InGa2MoO6 (C2/c), at 300 K
functional: r2SCAN+U
ω at 50% κph accumulation (100 nm grains): 90 cm-1
ω at 90% κph accumulation (100 nm grains): 214 cm-1

TlOsOCl4 (C2/m)
functional: r2SCAN+rVV10
in-plane electron mass: 2.2 m0
n-type DOS effective mass: 3.0 m0
effective conduction band density of states (300 K): 1.3e+20 cm⁻³
gap to the next-higher conduction band in the same spin channel: 0.71 eV
mh*: 0.60 m0
in-plane mh*: 0.41 m0

Mn2ZnC (No. 194)
functional: r²SCAN
G-modulus: 98 GPa
modulus of elasticity: 238 GPa

Lu2PSe (No. 194)
functional: r2SCAN+rVV10
K0: 95 GPa

P63/mmc Na3Sb(10-11) on I-42d CuGaSe2(103)
functional: r2SCAN+rVV10 with HSE06 band edges
valence band offset Ev(Na3Sb) − Ev(CuGaSe2): 0.860 eV
conduction band offset Ec(Na3Sb) − Ec(CuGaSe2): 0.384 eV

(210)-oriented Hf4BN3 surface (No. 221), terminated by half a layer of Hf2N2, with Hf2BN beneath
functional: r²SCAN
E_vac − EF: 2.7 eV

KBa2UO5 (No. 71)
functional: r2SCAN+U
U 5f electron count per atom (filled states): 2.6
band center ε_5f − E_VBM of occupied U states: -1.52 eV
O 2p electron count per atom (filled states): 4.9
band center ε_2p − E_VBM of occupied O states: -2.66 eV

CaCo2BP (I4mm)
functional: PET-OMat-S (machine-learned potential)
remark: without LO-TO splitting
highest-frequency Γ mode without LO–TO splitting: 538 cm-1

Zr2Pt9Al (No. 123)
functional: r²SCAN
Vzz at the Zr nucleus: 0.16 ×10²¹ V/m²
asymmetry parameter η of the Zr EFG tensor: 0.00
Zr quadrupolar coupling magnitude: 0.683 MHz
highest zero-field quadrupole resonance frequency of the Zr nuclei: 0.205 MHz
Vzz at the Al nucleus: -0.08 ×10²¹ V/m²
asymmetry parameter η of the Al EFG tensor: 0.00

Pb3ZrTi2O9 (No. 8), substitutional Ho on the Pb site, Wyck. 2a, frac. coords. 0 0 0, most defect-favoring growth limit
functional: r2SCAN with HSE06 band edges
remark: further charges may be stable
ΔHf (EF = E_VBM + Eg/2): 0.33 eV

MgLa3Ru (Pm-3m), +0.5% biaxial strain in the (001) plane
functional: HSE06
calculated VBM–CBM gap: 0.0 eV

CsC6 (No. 191)
functional: r²SCAN
crystallographic density Dx: 3.57 g/cm3
energy above the convex hull of competing phases: 8 meV atom⁻¹
cohesive energy Ec: 6.69 eV/atom
density of states at the Fermi level: 0.23 per eV per atom